Calculated properties

Al3NAs2 [I-4m2, No. 119] by PET-OMAD-S (machine-learned potential) => unit cell volume 213.0 Å³, number of atoms in the cell 12
K3Rh3Te5Se [Cm, No. 8] by HSE06 => unit cell volume 650.0 Å³, number of formula units Z 2
Ga2AlAs2Sb [Imm2, No. 44] by SevenNet-0 (machine-learned potential) => unit cell volume 308.0 Å³, number of formula units Z 2
TiTa2C2 [Immm, No. 71] by HSE06 => unit cell volume (10 atoms) 126.1 Å³, volume per atom 12.61 Å³
TaSiC2 [P63mc, No. 186] by MACE-MPA-0 (machine-learned potential) => unit cell volume 196.7 Å³, number of atoms in the cell 16
Ti2Ge3 [Cmce, No. 64] by r2SCAN => unit cell volume 670.8 Å³, number of formula units Z 8
EuZn2As2 [P-3m1, No. 164] by MACE-MPA-0 (machine-learned potential) => unit cell volume (Z = 1) 110.4 Å³
PbSnCl6 [R-3, No. 148] by r2SCAN+rVV10 => unit cell volume (hexagonal axes) 652.1 Å³, number of atoms in the cell 24